Simulation summary

Calculations on monoclinic Au5 Mg1 (C2/m, No. 12) with r²SCAN yield an electrons per atom (filled shells, Au 5d) of 9.8 and a band centre from the Fermi level (filled shells, Au 5d) of -4.58 eV.